## B2 CoTi, [001]–[110] shear strain: +6.75%
PBEsol+DMFT results
electronic heat capacity coefficient: 10.634 mJ/(mol K²)

## IrLaPdY [F-43m]
PBEsol+DMFT results
electronic heat capacity coefficient: 5.364 mJ/(mol K²)

## Mn7Pd [Fm-3m], (001) biaxial strain, ε = -1%
PBEsol+DMFT results
electronic heat capacity coefficient: 81.44 mJ/(mol K²)

## Ta2Ti2Zn(010) slab [Fmmm], 6.5-Å-thick slab
PBEsol+DMFT results
electronic heat capacity coefficient: 20.950 mJ/(mol K²)

## YNb2O6 [C2/m]
PBEsol+DMFT results
electronic heat capacity coefficient: 14.805 mJ/(mol K²)

## Heusler Co2GaTi, (001) biaxial strain, ε = +3%
PBEsol+DMFT results
electronic heat capacity coefficient: 18.552 mJ/(mol K²)

## CoIn2(100) slab [Fddd], 5.2-Å-thick slab
PBEsol+DMFT results
electronic heat capacity coefficient: 26.607 mJ/(mol K²)

## SrFeIrSe6 [P312]
PBEsol+DMFT results
electronic heat capacity coefficient: 26.109 mJ/(mol K²)

## GeTi2 [I4/mcm]
PBEsol+DMFT results
electronic heat capacity coefficient: 4.131 mJ/(mol K²)

## FeIn5Ni4 [P4/mmm]
PBEsol+DMFT results
electronic heat capacity coefficient: 42.94 mJ/(mol K²)

## MoTiV4 [F-43m]
PBEsol+DMFT results
electronic heat capacity coefficient: 40.794 mJ/(mol K²)

## Pd3Se2(0001) slab [R32], 5.2-Å-thick slab
PBEsol+DMFT results
electronic heat capacity coefficient: 13.350 mJ/(mol K²)